DFT results

crystal	space group	method	remark	result
monoclinic HfZrNb₂O₈	No. 6	MACE-MPA-0 (machine-learned potential)	-	unit cell volume 136.6 Å³; number of formula units Z 1
trigonal PbTi₂O₆	No. 162	DFT (r2SCAN)	-	unit cell volume 102.8 Å³; number of atoms in the cell 9
MnFePdNi	P2/m	DFT (r2SCAN)	not the ground state	unit cell volume (Z = 1) 53.00 Å³
Cs₂NaSbCl₆ double perovskite	No. 225	r2SCAN+rVV10	-	unit cell volume (Z = 4) 1217 Å³; volume per atom 30.43 Å³
orthorhombic In₂TaAsO₈	No. 65	AM05	-	unit cell volume (Z = 2) 282.0 Å³; volume per atom 11.75 Å³
wurtzite CdTe	No. 186	DFT (PBEsol)	-	unit cell volume (4 atoms) 135.5 Å³
tetragonal ErCrCoSi₂	No. 129	DFT (r2SCAN)	-	unit cell volume (Z = 2) 154.9 Å³; volume per atom 15.49 Å³
orthorhombic Mn₂AsP	No. 59	DFT (r2SCAN)	-	unit cell volume 127.0 Å³; number of formula units Z 2; volume per atom 15.87 Å³
orthorhombic AgLa₂O₃H	No. 71	DFT (r2SCAN)	-	unit cell volume (Z = 2) 203.7 Å³
spinel ZnGa₂O₄	-	r2SCANh	-	unit cell volume (56 atoms) 572.3 Å³
tetragonal AgTlS	No. 129	rev-vdW-DF2	-	unit cell volume (6 atoms) 140.2 Å³
cubic MgAu₂Al	No. 225	MS-PBEl	-	unit cell volume 265.2 Å³; number of formula units Z 4; volume per atom 16.57 Å³
orthorhombic SrCu₃O₄	No. 65	r2SCAN+U	-	unit cell volume 213.0 Å³; number of formula units Z 2
monoclinic SrCo₂GeO₆	No. 12	r2SCAN+U	-	unit cell volume (Z = 2) 243.4 Å³; volume per atom 12.17 Å³
orthorhombic Nb₁₄RhGa	No. 65	DFT (r2SCAN)	-	unit cell volume (32 atoms) 561.0 Å³
In	Im-3m	DFT (PBE)	-	unit cell volume (2 atoms) 54.67 Å³